First-principles data

Cd₃ZnS₄ (P-4m2) by PBEsol -> lowest optical phonon at the zone centre (negative if imaginary) 44.10 cm⁻¹, mean lattice thermal conductivity at 300 K 9.678 W/(m K), lattice thermal conductivity across the c axis at 300 K 10.03 W/(m K), lattice thermal conductivity along the c axis at 300 K 8.985 W/(m K), mean lattice thermal conductivity at 300 K with a single isotope of each element 10.08 W/(m K)
Ga₆Se₅S (P3m1), at 1.5 GPa by r2SCAN+D3(BJ) -> lowest optical phonon at the zone centre (negative if imaginary) 20.87 cm⁻¹
ilmenite-type ZnSiO3 (R-3) by r²SCAN -> lowest optical phonon at the zone centre (negative if imaginary) 147.6 cm⁻¹
AuAg4In (P3m1) by PBEsol -> lowest optical phonon at the zone centre (negative if imaginary) 35.79 cm⁻¹, resistivity from phonons at 300 K (in the basal plane) 5.268 μΩ cm, resistivity from phonons at 300 K (along c) 5.450 μΩ cm, electron-phonon coupling constant λ 0.249, electrons' mean free path at 300 K 21.10 nm
RePd₂ (Cmcm) by PBEsol -> lowest optical phonon at the zone centre (negative if imaginary) 116.4 cm⁻¹
Pt₇Ni₂ (P-31m), +1.6% biaxial strain in the (11-20) plane by r²SCAN -> lowest optical phonon at the zone centre (negative if imaginary) 57.11 cm⁻¹
RbAuTe (P6₃/mmc) by PBEsol -> lowest optical phonon at the zone centre (negative if imaginary) 28.96 cm⁻¹
Ga₃Al₂P₅ (Imm2) by PBEsol -> lowest optical phonon at the zone centre (negative if imaginary) 83.46 cm⁻¹, mean lattice thermal conductivity at 300 K 38.19 W/(m K), mean lattice thermal conductivity at 300 K with a single isotope of each element 39.15 W/(m K)